DFT results

Compound; Space group; Case; Functional; Remark; Result; experiment
wurtzite-derived beryllium silicon nitride; -; phosphorus-on-silicon substitution; HSE; -; "(-/+) defect level above the top of the valence band 5.31 eV; (-/+) defect level below the bottom of the conduction band 1.19 eV; (3-/-) defect level above the top of the valence band 6.19 eV; (3-/-) defect level below the bottom of the conduction band 0.31 eV"; -
CsCa(N3)3·H2O; P-1; F on O's site; r2SCAN with HSE06 band edges; -; "(-/+) defect level above the top of the valence band 2.33 eV; (-/+) defect level below the bottom of the conduction band 3.08 eV"; -
ordered Cd0.75Zn0.25O; Pmn21; hydrogen interstitial; r2SCAN with HSE06 band edges; -; "(0/+) defect level above the top of the valence band 1.29 eV; (0/+) defect level below the bottom of the conduction band 0.01 eV"; -
marrite (AgAsPbS3); -; vacant arsenic site; HSE; -; "(+/2+) defect level above the top of the valence band 0.18 eV; (+/2+) defect level below the bottom of the conduction band 1.90 eV; (-/+) defect level above the top of the valence band 1.20 eV; (-/+) defect level below the bottom of the conduction band 0.89 eV; (3-/-) defect level above the top of the valence band 1.38 eV; (3-/-) defect level below the bottom of the conduction band 0.71 eV"; -
wurtzite cadmium selenide; P63mc; nickel-on-cadmium substitution; r2SCAN+rVV10 with HSE06 band edges; -; "(0/+) defect level above the top of the valence band 0.25 eV; (0/+) defect level below the bottom of the conduction band 1.33 eV"; CdSe (P63mc): defect level above the valence band 0.3 eV (for Ni, single donor (0/+)), defect level above the valence band 0.32 eV (for Ni, donor (0/+), substitutional on cation site)
cubic scandium oxide; Ia-3; magnesium–nitrogen complex (Mg_{Sc}–N_{O}); HSE; "Mg_Sc–N_O(+4) can rearrange into a lower defect; the host may rearrange around Mg_Sc–N_O(+4)"; "(3+/4+) defect level above the top of the valence band 0.62 eV; (3+/4+) defect level below the bottom of the conduction band 5.08 eV"; -
HfMg2O4; C2/m; niobium-on-hafnium substitution; r2SCAN with HSE06 band edges; -; (-/0) defect level above the top of the valence band 4.91 eV; -
rhodium diarsenide; P21/c; silicon-on-arsenic substitution, at (0.16, 0.13, 0.82) on a 4e lattice site; DD-RSH-CAM; -; "(-/0) defect level above the top of the valence band 0.00 eV; (-/0) defect level below the bottom of the conduction band 0.50 eV"; -
CdGe2P4Zn; I-4; lithium-on-zinc substitution; r2SCAN with HSE06 band edges; -; "(-/0) defect level above the top of the valence band 0.03 eV; (-/0) defect level below the bottom of the conduction band 1.82 eV"; -
GeMg2N4Sn; Pmn21; oxygen-on-nitrogen substitution, site at 0 0.67 0.64, multiplicity 2, Wyckoff letter a; r2SCAN with HSE06 band edges; -; "(0/+) defect level above the top of the valence band 2.70 eV; (0/+) defect level below the bottom of the conduction band 0.03 eV"; -
OsSbSe; P21/c; bromine-on-selenium substitution; r2SCAN with HSE06 band edges; further charges may be stable; "(0/+) defect level above the top of the valence band 1.11 eV; (0/+) defect level below the bottom of the conduction band 0.68 eV; (-/0) defect level above the top of the valence band 1.26 eV; (-/0) defect level below the bottom of the conduction band 0.53 eV"; -
Li2O2Pd; Immm; palladium interstitial; r2SCAN with HSE06 band edges; -; "(-/0) defect level above the top of the valence band 2.33 eV; (-/0) defect level below the bottom of the conduction band 0.87 eV"; -
BiGaTe; Cm; N on Te's site, site 2a at 0.25 0 0.68; r2SCAN+rVV10 with HSE06 band edges; -; "(-/0) defect level above the top of the valence band 0.17 eV; (-/0) defect level below the bottom of the conduction band 1.33 eV"; -
cubic perovskite strontium titanate; -; lanthanum-on-titanium substitution; r2SCAN with HSE06 band edges; The perfect crystal gains by a distortion that a defect or a carrier set off in another calculation, so it is probably unstable at 0 K, and these numbers are for the undistorted form; "(-/+) defect level above the top of the valence band 0.92 eV; (-/+) defect level below the bottom of the conduction band 2.41 eV"; -
Li4O5W; P-1; carbon-on-oxygen substitution, Wyck. 2i, x/a = 0.37, y/b = 0.18, z/c = 0.96; HSE; further charges may be stable; "(2+/4+) defect level above the top of the valence band 2.73 eV; (2+/4+) defect level below the bottom of the conduction band 2.33 eV; (2-/2+) defect level above the top of the valence band 3.01 eV; (2-/2+) defect level below the bottom of the conduction band 2.05 eV"; -
Mg4SnSe6; Cc; Sn on Mg's site, site 4a at 0.13 0.1 0.79; HSE; further charges may be stable; "(+/2+) defect level above the top of the valence band 0.81 eV; (+/2+) defect level below the bottom of the conduction band 1.87 eV; (0/+) defect level above the top of the valence band 1.02 eV; (0/+) defect level below the bottom of the conduction band 1.67 eV"; -
amorphous HfO2; -; interstitial Cl, mean over sites; HSE; "this method failed its lab check; a learned potential made the glass"; "(0/+) defect level above the top of the valence band 2.02 eV; (0/+) defect level below the bottom of the conduction band 3.60 eV; (-/0) defect level above the top of the valence band 1.19 eV; (-/0) defect level below the bottom of the conduction band 4.42 eV; (-/+) defect level above the top of the valence band 1.61 eV; (-/+) defect level below the bottom of the conduction band 4.01 eV"; -
Ga2GeSe; I-42d; vacant gallium site; HSE; -; "(-/+) defect level above the top of the valence band 0.36 eV; (-/+) defect level below the bottom of the conduction band 0.84 eV"; -
lithium hexafluorohafnate; P-31m; vacant fluorine site; HSE; further charges may be stable; "(0/+) defect level above the top of the valence band 7.73 eV; (0/+) defect level below the bottom of the conduction band 2.17 eV; (-/0) defect level above the top of the valence band 8.86 eV; (-/0) defect level below the bottom of the conduction band 1.05 eV"; -
Y3BiO7; P-1; interstitial Y; r2SCAN with HSE06 band edges; further charges may be stable; "(+/3+) defect level above the top of the valence band 1.55 eV; (+/3+) defect level below the bottom of the conduction band 1.50 eV"; -
AsBePSi; I212121; carbon-on-arsenic substitution; r2SCAN with HSE06 band edges; -; "(-/0) defect level above the top of the valence band 0.07 eV; (-/0) defect level below the bottom of the conduction band 1.46 eV"; -
Ba2P2Se6; P21/c; Cl on Se's site, site 4e at 0.15 0.2 0.96; HSE; further charges may be stable; "(-/+) defect level above the top of the valence band 1.47 eV; (-/+) defect level below the bottom of the conduction band 1.66 eV"; -
ITaTe4; P-1; selenium-on-iodine substitution; HSE; -; "(0/+) defect level above the top of the valence band 0.29 eV; (0/+) defect level below the bottom of the conduction band 0.39 eV; (-/0) defect level above the top of the valence band 0.30 eV; (-/0) defect level below the bottom of the conduction band 0.37 eV"; -
α-strontium metasilicate; -; oxygen interstitial; r2SCAN with HSE06 band edges; -; "(0/+) defect level above the top of the valence band 0.96 eV; (0/+) defect level below the bottom of the conduction band 5.46 eV; (-/0) defect level above the top of the valence band 2.97 eV; (-/0) defect level below the bottom of the conduction band 3.45 eV; (2-/-) defect level above the top of the valence band 3.13 eV; (2-/-) defect level below the bottom of the conduction band 3.29 eV"; -
zinc selenide; -; selenium interstitial; r2SCAN with HSE06 band edges; -; "(0/+) defect level above the top of the valence band 0.48 eV; (0/+) defect level below the bottom of the conduction band 1.93 eV"; -
chalcopyrite zinc tin nitride; -; lithium-on-zinc substitution; r2SCAN with HSE06 band edges; -; "(-/0) defect level above the top of the valence band 0.05 eV; (-/0) defect level below the bottom of the conduction band 1.12 eV"; -
kyanite (Al2O5Si); P-1; vacant oxygen site, Wyck. 2i, x/a = 0.44, y/b = 0.72, z/c = 0.94; DD-RSH-CAM; further charges may be stable; "(+/2+) defect level above the top of the valence band 4.35 eV; (+/2+) defect level below the bottom of the conduction band 5.65 eV; (0/+) defect level above the top of the valence band 4.93 eV; (0/+) defect level below the bottom of the conduction band 5.06 eV"; -
Ca3In2Si3O12; Ia-3d; Al on Si's site; HSE; further charges may be stable; "(0/+) defect level above the top of the valence band 0.43 eV; (0/+) defect level below the bottom of the conduction band 5.24 eV; (-/0) defect level above the top of the valence band 0.99 eV; (-/0) defect level below the bottom of the conduction band 4.67 eV"; -
In3AlAs4; P-43m; interstitial In; r2SCAN+rVV10 with HSE06 band edges; further charges may be stable; "(0/+) defect level above the top of the valence band 1.03 eV; (0/+) defect level below the bottom of the conduction band 0.01 eV"; -
rock-salt aluminum nitride; -; oxygen-on-nitrogen substitution; HSE; further charges may be stable; "(-/+) defect level above the top of the valence band 5.58 eV; (-/+) defect level below the bottom of the conduction band 0.47 eV"; -
monoclinic ZrO2; P21/c; Al on Zr's site next to Ta on Zr's site; HSE; the host may rearrange around Al_Zr–Ta_Zr(+2); "(+/2+) defect level above the top of the valence band 0.37 eV; (+/2+) defect level below the bottom of the conduction band 4.84 eV"; -
orthorhombic arsenic pentoxide; -; vacant oxygen site, site at 0.1 0.32 0.54, multiplicity 4, Wyckoff letter a; HSE; -; "(+/2+) defect level above the top of the valence band 2.62 eV; (+/2+) defect level below the bottom of the conduction band 1.15 eV; (0/+) defect level above the top of the valence band 2.71 eV; (0/+) defect level below the bottom of the conduction band 1.06 eV; (-/0) defect level above the top of the valence band 3.24 eV; (-/0) defect level below the bottom of the conduction band 0.52 eV"; -